Computed values

## Ni8Sn in I4/mmm
PBEsol results
bulk elastic modulus: 210 GPa

## CdInPS in R3m, rhombohedral, cadmium vacancy (V_Cd)
DD-RSH-CAM results
remark: further charges may be stable
trap level Et − Ev (+2/−1): 0.41 eV
trap depth Ec − Et (+2/−1): 1.37 eV
trap level Et − Ev (−1/−2): 1.06 eV
trap depth Ec − Et (−1/−2): 0.72 eV

## MgZnSe2 in P3m1, trigonal
WC results
E_form: -0.92 eV per atom

## BaTe2 (barium ditelluride) in C2/m, monoclinic
r2SCAN+rVV10 results
bulk elastic modulus: 25 GPa